{"compound": "ErBe13", "space_group": "Fm-3c", "method": "r2SCAN meta-GGA", "Be–Be nearest-neighbor distance [Å]": 2.14, "dNN(Er–Be) [Å]": 2.98}
{"compound": "La8GeAs3Te4", "space_group": "R-3m", "method": "r2SCAN+rVV10", "plasma frequency ωp [eV]": 3.47, "rms Fermi velocity ⟨v_F²⟩^(1/2) [×10⁵ m/s]": 6.11, "resistivity–mean free path product (ρλ) [×10⁻¹⁶ Ω m²]": 25.8, "ħω_p,min [eV]": 3.17, "Drude plasma energy (maximum over directions) [eV]": 3.60, "resistivity–mean free path product along the best axis [×10⁻¹⁶ Ω m²]": 24.3}
{"compound": "Y6Ge2TeS3", "space_group": "C2/m", "method": "r2SCAN meta-GGA", "4d orbital population per Y atom (occupied states)": 2.0, "4s orbital population per Ge atom (occupied states)": 1.3, "occupied Ge 4s band center relative to the Fermi level [eV]": -8.32, "4p orbital population per Ge atom (occupied states)": 3.3, "occupied Ge 4p band center relative to the Fermi level [eV]": -1.86, "5s orbital population per Te atom (occupied states)": 1.6}
{"compound": "Mg4Pd3Sn8", "space_group": "P-4m2", "method": "r2SCAN meta-GGA", "plasma frequency ωp [eV]": 4.84, "rms Fermi velocity ⟨v_F²⟩^(1/2) [×10⁵ m/s]": 6.94, "resistivity–mean free path product (ρλ) [×10⁻¹⁶ Ω m²]": 15.4, "ħω_p,min [eV]": 3.76, "Drude plasma energy (maximum over directions) [eV]": 5.30, "resistivity–mean free path product along the best axis [×10⁻¹⁶ Ω m²]": 13.0}
{"compound": "BaMgAu4Ga2", "space_group": "R-3m", "method": "r2SCAN meta-GGA", "4p orbital population per Ga atom (occupied states)": 2.6, "occupied Ga 4p band center relative to the Fermi level [eV]": -3.30}
{"compound": "wurtzite BeO", "space_group": "P63mc", "system": "B on Be's site next to B on Be's site", "method": "HSE06 hybrid DFT", "remark": "B_Be–B_Be(-6) has rearranged away from the named sites; some electrons of B_Be–B_Be(-6) may be the host's own; B_Be–B_Be(-6) may not be converged; B_Be(-4) can rearrange into a lower defect; B_Be(-4) may not be converged", "Eb for Fermi level at the conduction band minimum (positive = bound) [eV]": -0.32}
{"compound": "NbRh4Pt4", "space_group": "I4/mmm", "method": "r2SCAN meta-GGA", "elastic constant C11 [GPa]": 446, "elastic constant C12 [GPa]": 154, "elastic constant C13 [GPa]": 206, "elastic constant C33 [GPa]": 403, "elastic constant C44 [GPa]": 159, "elastic constant C66 [GPa]": 102}
{"compound": "MgIrSn3", "space_group": "C2/m", "method": "r2SCAN meta-GGA", "5d orbital population per Ir atom (occupied states)": 8.3, "occupied Ir 5d band center relative to the Fermi level [eV]": -2.82, "5s orbital population per Sn atom (occupied states)": 1.5, "occupied Sn 5s band center relative to the Fermi level [eV]": -7.19, "5p orbital population per Sn atom (occupied states)": 2.7, "occupied Sn 5p band center relative to the Fermi level [eV]": -3.22}
{"compound": "CsV2OS2", "space_group": "P4/mmm", "method": "r2SCAN meta-GGA", "optical absorption per unit volume of a small spherical particle in water between 400 and 700 nm [μm²/μm³]": 6.5, "optical absorption per unit volume of a small spherical particle in water between 700 and 1350 nm [μm²/μm³]": 0.36}
{"compound": "FeCo6Ga3", "space_group": "P2_1/m", "system": "uniaxially strained by +1.5% along [100]", "method": "r2SCAN meta-GGA", "atomic volume [Å³/atom]": 11.7}
{"compound": "Co2FeO4", "space_group": "Imma", "method": "r2SCAN meta-GGA", "G [GPa]": 71, "Young's modulus E [GPa]": 190}
{"compound": "Mg8Ga2SnPb", "space_group": "I4/mmm", "method": "PET-OMat-S (machine-learned potential)", "shear modulus (VRH average) [GPa]": 20.37, "E_VRH [GPa]": 52.33, "ω_max(Γ) of the simulation cell [1/cm]": 233.5, "E_mix (ref. Mg4GaSn and Mg4GaPb, both P4/mmm) [meV/atom]": 0.033, "VRH Poisson's ratio": 0.285, "longitudinal sound velocity vl (polycrystalline) [km/s]": 4.296}
{"compound": "YNi4Rh", "space_group": "Cmmm", "method": "r2SCAN meta-GGA", "ε′(633 nm)": -7.8, "ε2 at 633 nm": 24}
{"compound": "Mn3SeI7", "space_group": "P3m1", "method": "r2SCAN+U+rVV10", "spontaneous magnetization [T]": 0.40, "degree of spin polarisation at the Fermi energy [%]": 100}
{"compound": "HfCr2Al5", "space_group": "I4/mmm", "method": "r2SCAN meta-GGA", "optical absorption per unit volume of a small spherical particle in water between 400 and 700 nm [μm²/μm³]": 12, "optical absorption per unit volume of a small spherical particle in water between 700 and 1350 nm [μm²/μm³]": 4.1}
{"compound": "Mn5Al2B2", "space_group": "Cmce", "method": "r2SCAN meta-GGA", "total magnetic moment per atom [μ_B/atom]": 0.00}